Computed values

r2SCAN+rVV10 gives Cs2K7O3I3 (P4/mmm, tetragonal) a total spin moment of 0.00 μB/formula unit.
DFT (r2SCAN) gives bixbyite scandium sesquioxide a total spin moment of 0.00 μB/formula unit.